Calculated properties

When WCr2Ni9 (P4/mmm, no. 123) is calculated with r²SCAN, the mean Bader charge (W) is 0.85 e, the mean Bader charge (Cr) is 0.83 e and the mean Bader charge (Ni) is -0.28 e.
We ran r2SCAN+rVV10 on C6H12MgO14P2 (P-1, no. 2) and found that its mean Bader charge (Mg) is 1.79 e, its mean Bader charge (H) is 0.47 e, its mean Bader charge (C) is 0.72 e, its mean Bader charge (P) is 3.87 e and its mean Bader charge (O) is -1.40 e.